DFT results

DFT-r2SCAN gives LiAgInGaS4 (space group C2) a cell volume (Z = 2) of 356.1 Å³. DFT-r2SCAN predicts that LiPdTe2 (space group R-3m) has a unit cell volume (hexagonal axes) of 281.3 Å³, a number of atoms in the cell of 12 and a volume per atom of 23.44 Å³. DFT-r2SCAN predicts that Sr2Ga2TaNbO10 (space group P-1) has a volume of the conventional unit cell of 219.5 Å³, a number of formula units Z of 1 and a volume per atom of 13.72 Å³. r²SCAN+rVV10 predicts that CsMnS2 (space group I-42d) has a unit cell volume of 452.5 Å³ and a number of atoms in the cell of 16. r²SCAN+rVV10 gives C12H10CdCl2N6S2 (space group P2/c) a conventional cell volume of 820.4 Å³, a number of atoms in the cell of 66 and a volume per atom of 12.43 Å³. SevenNet-l3i5 (machine-learned potential) gives RhPt2B (space group Pmmn) a unit cell volume of 109.0 Å³ and a number of formula units Z of 2. r²SCAN+rVV10 gives Cs3TeF (space group Pm-3m) a conventional cell volume (Z = 1) of 192.5 Å³ and a volume per atom of 38.51 Å³. SevenNet-l3i5 (machine-learned potential) predicts that Y2Hf4C3N3 (space group P2/m) has a unit cell volume of 158.0 Å³ and a number of formula units Z of 1. r²SCAN+D4 predicts that Ba2CN2Br2 (space group C2/m) has a unit cell volume of 371.5 Å³ and a number of formula units Z of 2. DFT-PBEsol gives Pb3C2Ge (space group Cm) a cell volume of 533.3 Å³ and a number of formula units Z of 4. PET-OMat-S (machine-learned potential) gives FeIr2Co (space group Pmmn) a conventional cell volume (Z = 2) of 100.8 Å³ and a volume per atom of 12.60 Å³. SevenNet-l3i5 (machine-learned potential) predicts that KMnI3 (space group P63/mmc) has a unit cell volume (Z = 2) of 395.9 Å³. rigid-ion Morse (force field) gives Mg4ZrSnO8 (space group F-43m) a unit-cell volume of 668.5 Å³, a number of formula units Z of 4 and a volume per atom of 11.94 Å³. PET-OMat-S+D3(BJ) (machine-learned potential) predicts that InGa3Se3S (space group P3m1) has a unit cell volume of 198.5 Å³ and a number of formula units Z of 1. PET-OMat-S (machine-learned potential) predicts that Zn3Sb2 (space group Pn-3m) has a unit cell volume of 263.4 Å³, a number of atoms in the cell of 10 and a volume per atom of 26.34 Å³. PET-MAD-S 1.6 (machine-learned potential) gives Al3NPAs (space group P3m1) a cell volume V (6 atoms) of 105.6 Å³ and a volume per atom of 17.61 Å³. rVV10 predicts that rock-salt TaC (space group Fm-3m) has a cell volume (8 atoms) of 91.52 Å³ and a volume per atom of 11.44 Å³. DFT (LDA) predicts that Co2ZrSi2 (space group I4/mmm) has a conventional cell volume of 129.0 Å³ and a number of atoms in the cell of 10. GFN1-xTB (tight binding) gives zinc-blende SiGe (space group F-43m) a unit cell volume (8 atoms) of 185.0 Å³. DFT (LDA) predicts that ordered ZrIBr0.75Cl0.25 (space group P1) has a volume of the conventional unit cell (12 atoms) of 322.6 Å³. PET-MAD-S 1.6+D3(BJ) (machine-learned potential) gives alpha-TiNI a cell volume (6 atoms) of 122.6 Å³. PET-OMat-S+D3(BJ) (machine-learned potential) gives InSb-I a unit cell volume (Z = 4) of 281.5 Å³ and a volume per atom of 35.19 Å³. DFT-r2SCAN predicts that Lu3NiAl5 (space group P-62m) has a unit cell volume (9 atoms) of 168.9 Å³ and a volume per atom of 18.77 Å³. DFT-PBEsol predicts that Ti5MoSb2 (space group Pmmm) has a conventional cell volume (16 atoms) of 268.8 Å³.